Simulation summary

Ti6GaC4 in Cmcm
functional: r2SCAN
bare Drude plasma energy: 3.15 eV
lowest of the three principal unscreened plasma energies: 2.35 eV
lowest plasmon energy: 20.79 eV
opaque-surface solar absorptance α_sol: 50 %
visible light transmittance of a 10 nm film: 25 %
width of the hyperbolic frequency range: 0.00 eV

magnesium aluminate (MgAl2O4) in Imma
functional: r2SCAN
mass density: 3.639 g/cc
⟨dNN⟩: 1.841 Å
a: 5.650 Å
length of lattice vector b: 5.715 Å
lattice parameter c: 8.040 Å
smallest separation between any aluminum atom and another atom: 1.778 Å
experimental value: MgAl2O4 (spinel): density = 3.6 g/cm³ (polycrystal, true density of electrofused product, pores excluded)

CsTaAs2 in I-42d
functional: HSE06
mass density: 4.985 g/cc
⟨dNN⟩: 2.782 Å
a: 7.535 Å
lattice parameter c: 10.88 Å
mean Cs-site bond distance (CN = 4): 3.853 Å

KZn(BH4)Cl2 in P2_1/m, electrons
functional: HSE06 + SOC
thermopower at room temperature for a doping level of 1e+18 cm⁻³: -424 μV K⁻¹
thermopower at room temperature for a doping level of 1e+19 cm⁻³: -232 μV K⁻¹
thermopower at room temperature for a doping level of 1e+20 cm⁻³: -79 μV K⁻¹
thermopower at room temperature for a doping level of 1e+21 cm⁻³: -22 μV K⁻¹